Computed values

Within anisotropic Eliashberg theory in r²SCAN, MgLi5Si2 (#115) is found to have a T_c (anisotropic Eliashberg, r2SCAN) of 0.0 K.
Within anisotropic Eliashberg theory in r²SCAN, Y2LaB6C3 (#166) is found to have a T_c (anisotropic Eliashberg, r2SCAN) of 2.1 K.
Within anisotropic Eliashberg theory in r²SCAN, BiAuYb (#186) is found to have a T_c (anisotropic Eliashberg, r2SCAN) of 0.0 K.
Within anisotropic Eliashberg theory in r²SCAN, Pd3Li2H3 (#139) is found to have a T_c (anisotropic Eliashberg, r2SCAN) of 6.3 K.
GaZr2 (#140) was studied in anisotropic Eliashberg theory in r²SCAN, where its T_c (anisotropic Eliashberg, r2SCAN) equals 2.2 K. As measured, it has a superconducting temperature of 0.38 K (C16).